Formula; Symmetry; Case; Theory; Site-averaged isomer shift δIS (rel. to Ru metal) [mm/s]
Ti4Ru3Cu; Pmmm; 99Ru Mössbauer spectrum; DFT (r2SCAN); 0.09